Calculated properties

According to r2SCAN, HfTiGe<sub>2</sub>O<sub>8</sub> in I-4m2 has an occupation n_5d per Hf atom of 1.6, a VBM-referenced center of mass of the occupied Hf 5d partial DOS of -3.13 eV, an occupation n_3d per Ti atom of 1.9, a VBM-referenced center of mass of the occupied Ti 3d partial DOS of -2.89 eV, an occupation n_4s per Ge atom of 0.5 and a VBM-referenced center of mass of the occupied Ge 4s partial DOS of -6.79 eV. According to r2SCAN+U, TlNiAlF6 in P312 has an occupation n_3p per Al atom of 0.5, a VBM-referenced center of mass of the occupied Al 3p partial DOS of -4.46 eV, an occupation n_2p per F atom of 5.7 and a VBM-referenced center of mass of the occupied F 2p partial DOS of -3.37 eV. According to r2SCAN, YPt<sub>4</sub>Ga<sub>2</sub> in P4<sub>2</sub>/mnm has an occupation n_4d per Y atom of 1.9, a DOS-weighted average of E − E<sub>F</sub> over occupied Y 4d states of -3.08 eV, an occupation n_5d per Pt atom of 9.0, a DOS-weighted average of E − E<sub>F</sub> over occupied Pt 5d states of -3.50 eV, an occupation n_4s per Ga atom of 1.2 and a DOS-weighted average of E − E<sub>F</sub> over occupied Ga 4s states of -7.64 eV. At the r2SCAN level, Sc<sub>4</sub>Cu<sub>2</sub>In<sub>5</sub> in P2/m shows an occupation n_5p per In atom of 2.3 and a DOS-weighted average of E − E<sub>F</sub> over occupied In 5p states of -2.70 eV. At the r2SCAN level, BaPt<sub>2</sub>GeSi in P4/nmm shows an occupation n_4p per Ge atom of 2.9, a DOS-weighted average of E − E<sub>F</sub> over occupied Ge 4p states of -3.24 eV, an occupation n_3p per Si atom of 3.0 and a DOS-weighted average of E − E<sub>F</sub> over occupied Si 3p states of -3.81 eV. According to r2SCAN+rVV10, MgCdSe<sub>2</sub> in P3m1 has an occupation n_4d per Cd atom of 10, a VBM-referenced center of mass of the occupied Cd 4d partial DOS of -7.63 eV, an occupation n_4p per Se atom of 5.3 and a VBM-referenced center of mass of the occupied Se 4p partial DOS of -1.84 eV. According to r2SCAN, Hf<sub>2</sub>NiAg<sub>3</sub> in P4mm has an occupation n_5d per Hf atom of 3.2, a DOS-weighted average of E − E<sub>F</sub> over occupied Hf 5d states of -2.55 eV, an occupation n_3d per Ni atom of 8.9, a DOS-weighted average of E − E<sub>F</sub> over occupied Ni 3d states of -1.93 eV, an occupation n_4d per Ag atom of 9.7 and a DOS-weighted average of E − E<sub>F</sub> over occupied Ag 4d states of -5.70 eV. At the r2SCAN level, La<sub>2</sub>Pd<sub>3</sub>Ag<sub>6</sub> in P-62m shows an occupation n_5d per La atom of 1.9, a DOS-weighted average of E − E<sub>F</sub> over occupied La 5d states of -2.39 eV, an occupation n_4f per La atom of 0.2, a DOS-weighted average of E − E<sub>F</sub> over occupied La 4f states of -2.09 eV, an occupation n_4d per Pd atom of 9.4 and a DOS-weighted average of E − E<sub>F</sub> over occupied Pd 4d states of -2.71 eV. According to r2SCAN, La<sub>2</sub>Mg<sub>4</sub>CuAu in Amm2 has an occupation n_5d per La atom of 2.8, a DOS-weighted average of E − E<sub>F</sub> over occupied La 5d states of -1.70 eV, an occupation n_4f per La atom of 0.2, a DOS-weighted average of E − E<sub>F</sub> over occupied La 4f states of -1.34 eV, an occupation n_3d per Cu atom of 9.8 and a DOS-weighted average of E − E<sub>F</sub> over occupied Cu 3d states of -3.23 eV. At the r2SCAN+U level, AcNiReO<sub>6</sub> in P312 shows an occupation n_5d per Re atom of 3.7, a VBM-referenced center of mass of the occupied Re 5d partial DOS of -5.61 eV, an occupation n_2p per O atom of 4.8 and a VBM-referenced center of mass of the occupied O 2p partial DOS of -2.98 eV. At the r2SCAN level, BaMnS3 in C2/c shows an occupation n_5p per Ba atom of 6.0, a VBM-referenced center of mass of the occupied Ba 5p partial DOS of -12.70 eV, an occupation n_3d per Mn atom of 5.3, a VBM-referenced center of mass of the occupied Mn 3d partial DOS of -3.45 eV, an occupation n_3p per S atom of 4.9 and a VBM-referenced center of mass of the occupied S 3p partial DOS of -2.59 eV. According to r2SCAN, Ca<sub>2</sub>Ir<sub>2</sub>InAl<sub>3</sub> in Cm has an occupation n_3p per Al atom of 2.3 and a DOS-weighted average of E − E<sub>F</sub> over occupied Al 3p states of -3.04 eV.